## MgGa2SnN4 (I-42m)
DFT (r2SCAN) results
low-frequency dielectric constant: 10